Calculated properties

r²SCAN+rVV10 gives Na4PoSe in P4/mmm a theoretical smallest same-k valence-to-conduction gap with SOC of 1.31 eV.
r²SCAN+rVV10 gives RaTlBi in P3m1 a theoretical smallest same-k valence-to-conduction gap with SOC of 0.29 eV.
r²SCAN+rVV10 gives YCuSnSe3 in P2_1/m a theoretical smallest same-k valence-to-conduction gap with SOC of 1.22 eV.
r²SCAN+rVV10 gives Bi2SnS4 in C2/m a theoretical smallest same-k valence-to-conduction gap with SOC of 0.49 eV.
r²SCAN+rVV10 predicts that RaSrMgP2 in Cmc2_1 has a theoretical smallest same-k valence-to-conduction gap with SOC of 1.45 eV.
r²SCAN gives Ca2ScSbO6 in C2/m a theoretical smallest same-k valence-to-conduction gap with SOC of 4.37 eV.
r²SCAN gives CaIn2HfO6 in R3 a theoretical smallest same-k valence-to-conduction gap with SOC of 3.28 eV.
r²SCAN+rVV10 predicts that K2AgAsI6 in R3 has a theoretical smallest same-k valence-to-conduction gap with SOC of 1.98 eV.